- monoclinic LiAlHO (space group #6): r²SCAN+rVV10 net magnetisation 0.00 μB per formula unit
- orthorhombic CrVO4 (space group Cmcm): GGA-PBE (remark: not the ground state) net magnetisation 3.0 μB per formula unit